DFT results

Crystal, Symmetry, Functional, Remark, Result
CSi3, P-4m2, SevenNet-0 (machine-learned potential), doubtful: it relaxed to a cell whose proportions differ from the given one's by over 8%, conventional cell volume (8 atoms) 116.4 Å³
Mo4S5SeTe2, P3m1, PBE+D3(BJ), -, unit cell volume 228.3 Å³; number of formula units Z 1
Y2Cr2S5, Pca2_1, r²SCAN+rVV10, -, volume of the unit cell (72 atoms) 1426 Å³
ordered Sn0.25Si0.75, P-4m2, GFN1-xTB (tight binding), -, cell volume V 96.46 Å³; number of atoms in the cell 4
Sn5Si3, P-43m, SevenNet-l3i5 (machine-learned potential), -, cell volume V 236.5 Å³; number of formula units Z 1
C6H8N10O10, P-1, HSE06+D3, -, cell volume 342.9 Å³; number of formula units Z 1
KB6, Pm-3m, DFT (LDA), -, unit-cell volume 71.93 Å³; number of formula units Z 1; volume per atom 10.28 Å³
beta-O, R-3m, HSE06+D3(BJ), -, unit cell volume (hexagonal axes) 112.5 Å³; number of atoms in the cell 6; volume per atom 18.76 Å³